Simulation summary

Q: What does r²SCAN give for ZrGaAl [P4/nmm, #129]?
A: The mass density is 5.833 g cm⁻³, the average distance from each atom to its closest neighbor is 2.729 Å, the cell parameter a is 3.906 Å, the c is 7.014 Å and the mean Zr-site bond distance (CN = 9) is 2.918 Å.

Q: What does r²SCAN+U give for EuUO3 [Pnma]?
A: The density-of-states mass of conduction electrons is 1.2 mₑ, the effective density of states in the conduction band at 300 K is 3.4e+19 cm^-3, the splitting between the lowest CB and the next like-spin CB is 0.04 eV, the ΔE from CBM to opposite-spin CBM is 1.06 eV, the density-of-states mass md* for holes is 49 mₑ and the VB effective density of states at 300 K is 8.5e+21 cm^-3.

Task: estimate the r²SCAN+rVV10 result for Ba4AsS2 [Cmcm, #63].
Answer: interstitial electron count per f.u. 0.16

Q: What does r²SCAN+U give for Cu2CoSiO5 [C2/m, #12]?
A: The total magnetic moment per atom is 0.00 μB/atom.

Task: estimate the r²SCAN+rVV10 result for recoil-free γ-ray resonance absorption by tin-119 in RbCdSnBr5 [C2/c, #15].
Answer: Sn isomer shift relative to CaSnO3 or SnO2 4.22 mm/s, quadrupole splitting ΔEQ of Sn 0.72 mm/s, Sn-site Vzz -8.70 ×10²¹ V/m² and EFG asymmetry parameter η at the Sn site 0.08

Task: estimate the r²SCAN+rVV10 result for RbTl2In3Cl6 [C2/m, #12].
Answer: me* at 11° from [10−1] 0.43 mₑ, me* at 11° from [101] 0.47 mₑ and electron effective mass along b 0.49 mₑ

Q: What does r²SCAN give for Zn8SSe7 [P3m1]?
A: The formation energy is -0.85 eV atom⁻¹.

Task: estimate the PET-OMat-S (machine-learned potential) result for PtCoO2 delafossite.
Answer: frequency of the lowest Γ-point optical mode (negative values denote imaginary frequencies) 156.3 cm^-1